First-principles data

With r2SCAN, we obtain for Sc6BiAs2Te3 (C2/m, No. 12) an energy above the ground-state hull of 47 meV/atom, an E_coh per atom of 4.61 eV/atom, a N(EF) of 0.39 per eV per atom, a γ_band of 11.0 mJ/(mol K²), a mass density of 5.80 g/cm3 and a formation energy with SOC of -1.347 eV/atom. With r2SCAN, we obtain for YMn2GeSi (I4mm) an energy above the ground-state hull of 4 meV/atom, an E_coh per atom of 4.43 eV/atom, a N(EF) of 0.69 per eV per atom, a γ_band of 8.10 mJ/(mol K²) and a mass density of 5.72 g/cm3. Calculations on Sr2Au3Sn4Ge (P-4m2, No. 115) with r2SCAN yield an energy above the ground-state hull of 32 meV/atom, an E_coh per atom of 3.58 eV/atom, a N(EF) of 0.32 per eV per atom, a γ_band of 7.4 mJ/(mol K²), a mass density of 8.59 g/cm3 and a formation energy with SOC of -0.514 eV/atom. Calculations on La2CoAgGa (P4/mmm, No. 123) with r2SCAN yield an energy above the ground-state hull of 125 meV/atom, an E_coh per atom of 3.92 eV/atom, a N(EF) of 0.85 per eV per atom, a γ_band of 10.00 mJ/(mol K²) and a mass density of 6.74 g/cm3. Calculations on Zr3Co2Rh (P4/mmm, No. 123) with r2SCAN yield an energy above the ground-state hull of 17 meV/atom, an E_coh per atom of 5.81 eV/atom, a N(EF) of 0.62 per eV per atom, a γ_band of 8.76 mJ/(mol K²) and a mass density of 8.08 g/cm3. Calculations on La6CoZn2 (P-62m, No. 189) with r2SCAN yield an energy above the ground-state hull of 53 meV/atom, an E_coh per atom of 3.60 eV/atom, a N(EF) of 1.15 per eV per atom, a γ_band of 24.30 mJ/(mol K²) and a mass density of 6.67 g/cm3. With r2SCAN, we obtain for NiCu3 (P4/mmm, No. 123) an energy above the ground-state hull of 29 meV/atom, an E_coh per atom of 4.05 eV/atom, a N(EF) of 0.50 per eV per atom, a γ_band of 4.72 mJ/(mol K²) and a mass density of 9.30 g/cm3. With r2SCAN, we obtain for Mn5C2 (C2/c, No. 15) an energy above the ground-state hull of 78 meV/atom, an E_coh per atom of 4.48 eV/atom, a N(EF) of 0.37 per eV per atom, a γ_band of 6.09 mJ/(mol K²) and a mass density of 6.85 g/cm3. Experimentally, it has a density of 7.36 g/cm³ (X-ray).